Computed values

| formula | symmetry | functional | remark | result |
|---|---|---|---|---|
| MnZn₃ | Pm3̄m | LDA | not the ground state | cell volume V 50.45 Å³; number of formula units Z 1; volume per atom 12.61 Å³ |
| Pb₃ZrHf₂O₉ | Cm | PBEsol | - | cell volume V (30 atoms) 427.2 Å³ |
| AcRh2Ge | Cmcm | r²SCAN | - | cell volume V 338.7 Å³; number of formula units Z 4; volume per atom 21.17 Å³ |
| W₃Si₄ | I4/mmm | r²SCAN | - | cell volume V 192.4 Å³; number of formula units Z 2; volume per atom 13.74 Å³ |
| TiTaAuN | R-3m | r²SCAN | - | cell volume V (hexagonal axes, Z = 6) 334.8 Å³ |
| In₅Al₂SbAs₆ | Imm2 | PET-OMAD-S+D3(BJ) (machine-learned potential) | - | cell volume V (Z = 2) 743.8 Å³ |
| Na₆Li₂CrO₆ | R3̄ | PBE+U | - | cell volume V (hexagonal axes) 531.0 Å³; number of atoms in the cell 45; volume per atom 11.80 Å³ |
| Au₃Cu | I4/mmm | PET-MAD-S 1.6 (machine-learned potential) | - | cell volume V (8 atoms) 130.4 Å³ |